First-principles data

At the r2SCAN level, monoclinic Ag2Mn2NpS6 (C2/m, monoclinic) shows a volume of 20.8 Å³ per atom.
According to r2SCAN, Li2MgHg3 (P4/mmm) has a volume of 18.8 Å³ per atom.
At the r2SCAN level, tetragonal NbSi10W4 (I4/mmm, tetragonal) shows a volume of 13.6 Å³ per atom.
According to r2SCAN, CaCu2TiS4 (I222) (at 3 GPa) has a volume of 18.6 Å³ per atom.